Simulation summary

r2SCAN run on ZnInGaSeS3 (P1) finished: vibrational free energy (50 K) = 36 meV/atom, vibrational free energy (100 K) = 32 meV/atom, vibrational free energy (200 K) = 14 meV/atom, vibrational free energy (298 K) = -14 meV/atom, vibrational free energy (600 K) = -143 meV/atom, vibrational free energy (1000 K) = -373 meV/atom